According to r2SCAN meta-GGA, Ag2Ga6Al (P-6m2) has a field gradient Vzz (Ag) of 3.30 ×10²¹ V/m², a field gradient's asymmetry (Ag) of 0.00, a field gradient Vzz (Al) of 1.10 ×10²¹ V/m², a field gradient's asymmetry (Al) of 0.00, a quadrupole coupling size (Al) of 3.90 MHz and a highest NQR line (Al) of 1.17 MHz. According to r2SCAN meta-GGA, the lanthanum cobalt silicide LaCo3Si7 (R-3c, No. 167) has a field gradient Vzz (La) of 8.37 ×10²¹ V/m², a field gradient's asymmetry (La) of 0.00, a quadrupole coupling size (La) of 41.7 MHz, a highest NQR line (La) of 8.93 MHz, a field gradient Vzz (Co) of -6.55 ×10²¹ V/m² and a field gradient's asymmetry (Co) of 0.55. According to r²SCAN+U, AmV(PO4)2 (C2/m) has a field gradient Vzz (V) of 7.96 ×10²¹ V/m², a field gradient's asymmetry (V) of 0.49, a quadrupole coupling size (V) of 10.0 MHz, a highest NQR line (V) of 2.09 MHz, a field gradient Vzz (P) of -1.66 ×10²¹ V/m² and a field gradient's asymmetry (P) of 0.26. At the r2SCAN meta-GGA level, TaVMn2 (Pmma) shows a field gradient Vzz (Ta) of -2.86 ×10²¹ V/m², a field gradient's asymmetry (Ta) of 0.35, a quadrupole coupling size (Ta) of 219 MHz, a highest NQR line (Ta) of 46.4 MHz, a field gradient Vzz (V) of -0.50 ×10²¹ V/m² and a field gradient's asymmetry (V) of 0.93. At the r2SCAN meta-GGA level, MgZr2Pd9 (P4/mmm) shows a field gradient Vzz (Mg) of 0.15 ×10²¹ V/m², a field gradient's asymmetry (Mg) of 0.00, a quadrupole coupling size (Mg) of 0.706 MHz, a highest NQR line (Mg) of 0.212 MHz, a field gradient Vzz (Zr) of -0.19 ×10²¹ V/m² and a field gradient's asymmetry (Zr) of 0.00. At the r2SCAN meta-GGA level, the Hf-Ir-Cu compound Hf4Ir3Cu (I4/mmm, No. 139) shows a field gradient Vzz (Hf) of -6.80 ×10²¹ V/m², a quadrupole coupling size (Hf) of 554 MHz, a highest NQR line (Hf) of 119 MHz, a field gradient Vzz (Cu) of -1.94 ×10²¹ V/m² and a field gradient's asymmetry (Cu) of 0.00. At the r2SCAN meta-GGA level, Sr2Pt4Ge3Sb (P-4m2) shows a field gradient Vzz (Sr) of 1.40 ×10²¹ V/m², a field gradient's asymmetry (Sr) of 0.44, a quadrupole coupling size (Sr) of 10.4 MHz, a highest NQR line (Sr) of 1.70 MHz, a field gradient Vzz (Sb) of -16.6 ×10²¹ V/m² and a field gradient's asymmetry (Sb) of 0.00. According to r2SCAN meta-GGA, the Hf-Ni-Al compound HfNi6Al (P4/mmm, No. 123) has a field gradient Vzz (Hf) of 2.41 ×10²¹ V/m², a field gradient's asymmetry (Hf) of 0.00, a quadrupole coupling size (Hf) of 197 MHz, a highest NQR line (Hf) of 42.1 MHz, a field gradient Vzz (Al) of -0.16 ×10²¹ V/m² and a field gradient's asymmetry (Al) of 0.00. According to r²SCAN+rVV10, SrSnSe2 (P21/m) has a field gradient Vzz (Sr) of 1.83 ×10²¹ V/m², a field gradient's asymmetry (Sr) of 0.44, a quadrupole coupling size (Sr) of 13.5 MHz, a highest NQR line (Sr) of 2.21 MHz, a field gradient Vzz (Sn) of 6.62 ×10²¹ V/m² and a field gradient's asymmetry (Sn) of 0.38. According to r2SCAN meta-GGA, Sc4Mg5Ag (P4/mmm) has a field gradient Vzz (Ag) of -4.50 ×10²¹ V/m² and a field gradient's asymmetry (Ag) of 0.00. According to r2SCAN meta-GGA, weberite-type Dy3TaO7 (C2221, No. 20) has a field gradient Vzz (Ta) of 29.6 ×10²¹ V/m², a field gradient's asymmetry (Ta) of 0.04, a quadrupole coupling size (Ta) of 2270 MHz and a highest NQR line (Ta) of 486 MHz. At the r²SCAN+rVV10 level, PtBi3Te (P21/m) shows a field gradient Vzz (Te) of 16.5 ×10²¹ V/m² and a field gradient's asymmetry (Te) of 0.30. According to r2SCAN meta-GGA, Y2Ru3Ir (P63/mmc) has a field gradient Vzz (Y) of -0.34 ×10²¹ V/m² and a field gradient's asymmetry (Y) of 0.00. According to r2SCAN meta-GGA, the lithium calcium indium oxide LiCa2InO4 (P2/m, No. 10) has a field gradient Vzz (Li) of 0.073 ×10²¹ V/m², a field gradient's asymmetry (Li) of 0.95, a quadrupole coupling size (Li) of 0.071 MHz, a highest NQR line (Li) of 0.040 MHz, a field gradient Vzz (In) of -11.9 ×10²¹ V/m² and a field gradient's asymmetry (In) of 0.22. According to r2SCAN meta-GGA, the Nb-Mo compound NbMo (Cmmm, No. 65) has a field gradient Vzz (Nb) of 2.68 ×10²¹ V/m², a field gradient's asymmetry (Nb) of 0.53, a quadrupole coupling size (Nb) of 20.8 MHz, a highest NQR line (Nb) of 3.38 MHz, a field gradient Vzz (Mo) of -2.52 ×10²¹ V/m² and a field gradient's asymmetry (Mo) of 0.33. According to r²SCAN+U, the americium vanadium oxide Am5V2O12 (C2/m, No. 12) has a field gradient Vzz (V) of 4.86 ×10²¹ V/m², a field gradient's asymmetry (V) of 0.01, a quadrupole coupling size (V) of 6.11 MHz and a highest NQR line (V) of 1.31 MHz. At the r²SCAN+rVV10 level, β-gallium(II) sulfide shows a field gradient Vzz (Ga) of -8.47 ×10²¹ V/m², a field gradient's asymmetry (Ga) of 0.00, a quadrupole coupling size (Ga) of 35.0 MHz, a highest NQR line (Ga) of 17.5 MHz, a field gradient Vzz (S) of -5.67 ×10²¹ V/m² and a field gradient's asymmetry (S) of 0.00. At the r2SCAN meta-GGA level, the erbium tin germanide ErSnGe (Cmcm, No. 63) shows a field gradient Vzz (Sn) of -16.7 ×10²¹ V/m², a field gradient's asymmetry (Sn) of 0.13, a field gradient Vzz (Ge) of -11.0 ×10²¹ V/m², a field gradient's asymmetry (Ge) of 0.71, a quadrupole coupling size (Ge) of 52.0 MHz and a highest NQR line (Ge) of 8.30 MHz. According to r²SCAN+U, the silver copper zinc fluoride Ag2CuZnF6 (P21/c, No. 14) has a field gradient Vzz (Ag) of -2.86 ×10²¹ V/m², a field gradient's asymmetry (Ag) of 0.77, a field gradient Vzz (Cu) of -25.1 ×10²¹ V/m², a field gradient's asymmetry (Cu) of 0.03, a quadrupole coupling size (Cu) of 133 MHz and a highest NQR line (Cu) of 66.7 MHz. At the r²SCAN+rVV10 level, C24H24MnN6O10 (P-1, No. 2) shows a field gradient Vzz (Mn) of 5.92 ×10²¹ V/m², a field gradient's asymmetry (Mn) of 0.74, a quadrupole coupling size (Mn) of 47.2 MHz and a highest NQR line (Mn) of 13.0 MHz. At the r2SCAN meta-GGA level, CaZr4S8 (C2/m) shows a field gradient Vzz (Ca) of -2.40 ×10²¹ V/m², a field gradient's asymmetry (Ca) of 0.15, a quadrupole coupling size (Ca) of 2.37 MHz and a highest NQR line (Ca) of 0.507 MHz. At the r2SCAN meta-GGA level, the sodium zinc fluoride Na3ZnF6 (P21/c, No. 14) shows a field gradient Vzz (Zn) of 11.1 ×10²¹ V/m², a field gradient's asymmetry (Zn) of 0.60, a quadrupole coupling size (Zn) of 32.8 MHz and a highest NQR line (Zn) of 9.26 MHz. At the r2SCAN meta-GGA level, NaAlOS (Pmc21, No. 26) shows a field gradient Vzz (Na) of -0.83 ×10²¹ V/m², a field gradient's asymmetry (Na) of 0.63, a quadrupole coupling size (Na) of 2.08 MHz, a highest NQR line (Na) of 1.11 MHz, a field gradient Vzz (Al) of -2.82 ×10²¹ V/m² and a field gradient's asymmetry (Al) of 0.34. According to r2SCAN meta-GGA, Zr6FeTe2 (P-62m) has a field gradient Vzz (Fe) of -3.18 ×10²¹ V/m², a field gradient's asymmetry (Fe) of 0.26, a field gradient Vzz (Te) of -7.02 ×10²¹ V/m² and a field gradient's asymmetry (Te) of 0.10.